Computed values

GaPdCo (space group Pnma) / r2SCAN / maximum atomic magnetic moment μ_max 1.69 μ_B / net magnetization 0.00 T / magnitude of the spin polarization at the Fermi level 0.00 % / energy advantage of parallel spin alignment over the best alternative arrangement -51 meV per magnetic atom
TaMg15Si16O48 (space group Cm) / r2SCAN (remark: the magnetic order is undecided) / maximum atomic magnetic moment μ_max 0.34 μ_B / net magnetization 0.02 T / energy advantage of parallel spin alignment over the best alternative arrangement 0.0 meV per magnetic atom
orthorhombic CuGeO3 (space group Pmma) / r2SCAN+U / maximum atomic magnetic moment μ_max 0.73 μ_B / net magnetization 0.00 T / energy advantage of parallel spin alignment over the best alternative arrangement -15 meV per magnetic atom
SnCu6O8 (space group Fm-3m) / r2SCAN+U / maximum atomic magnetic moment μ_max 0.62 μ_B / net magnetization 0.00 T / energy advantage of parallel spin alignment over the best alternative arrangement -48 meV per magnetic atom
CoMn2Po (space group P4/nmm) / r2SCAN / maximum atomic magnetic moment μ_max 3.68 μ_B / net magnetization 1.27 T / magnitude of the spin polarization at the Fermi level 100 % / energy advantage of parallel spin alignment over the best alternative arrangement 9.4 meV per magnetic atom
Mn2GeSe5 (space group C2221) / HSE06+D3 / maximum atomic magnetic moment μ_max 4.40 μ_B / net magnetization 0.00 T / energy advantage of parallel spin alignment over the best alternative arrangement -53 meV per magnetic atom
RuTaO5 (space group P21/c) / r2SCAN / maximum atomic magnetic moment μ_max 1.07 μ_B / net magnetization 0.00 T / energy advantage of parallel spin alignment over the best alternative arrangement -186.5 meV per magnetic atom
CaCo7Si3 (space group I4/mmm) / r2SCAN (remark: the magnetic order is undecided) / maximum atomic magnetic moment μ_max 2.23 μ_B / net magnetization 0.04 T / magnitude of the spin polarization at the Fermi level 17 % / energy advantage of parallel spin alignment over the best alternative arrangement -2 meV per magnetic atom
Cu3CaO4 (space group Pm-3n) / r2SCAN / maximum atomic magnetic moment μ_max 0.52 μ_B / net magnetization 0.00 T / energy advantage of parallel spin alignment over the best alternative arrangement -52 meV per magnetic atom
Mo4O11 (space group Pc) / r2SCAN+U (remark: the magnetic order is undecided) / maximum atomic magnetic moment μ_max 0.93 μ_B / net magnetization 0.10 T / energy advantage of parallel spin alignment over the best alternative arrangement 0.0 meV per magnetic atom
Al4CoFe (space group P4/mmm) / r2SCAN / maximum atomic magnetic moment μ_max 0.96 μ_B / net magnetization 0.00 T / magnitude of the spin polarization at the Fermi level 0.00 % / energy advantage of parallel spin alignment over the best alternative arrangement -16 meV per magnetic atom
VNb4Te4 (space group P2/m) / r2SCAN / maximum atomic magnetic moment μ_max 1.86 μ_B / net magnetization 0.00 T / magnitude of the spin polarization at the Fermi level 0.00 % / energy advantage of parallel spin alignment over the best alternative arrangement -30 meV per magnetic atom